Simulation summary

Mg5SiP2 (C2/c); r²SCAN+rVV10; unit cell volume: 2756 Å³; number of atoms in the cell: 128
K$_2$SnF$_6$ (potassium hexafluorostannate) (P-3m1); SevenNet-l3i5 (machine-learned potential); unit cell volume (9 atoms): 148.4 Å³; volume per atom: 16.48 Å³
LaCsSTe (R3m); PET-OMAD-S (machine-learned potential); unit cell volume (hexagonal axes): 431.7 Å³; number of atoms in the cell: 12
BaIn$_2$La (P4/mmm); GGA-PBEsol; unit cell volume (4 atoms): 131.5 Å³
Sr3MoTe5 (P63/mcm); r²SCAN; unit cell volume (18 atoms): 563.6 Å³
Ge$_4$S$_7$Sb$_2$ (R-3m); r²SCAN+rVV10; unit cell volume (hexagonal axes): 829.8 Å³; number of atoms in the cell: 39; volume per atom: 21.28 Å³
C$_4$HfTi$_3$ (P4/mmm); r²SCAN; unit cell volume: 86.35 Å³; number of formula units Z: 1; volume per atom: 10.79 Å³
Ti12In2TlSn (P-6m2); r²SCAN; unit cell volume: 287.5 Å³; number of atoms in the cell: 16